We ran r2SCAN+U on MgMnCl4 (P2/c) and found that its formation energy is -1.89 eV per atom.
When Br3CdTl (Pnma) is calculated with DFT-r2SCAN, the formation energy is -1.05 eV per atom.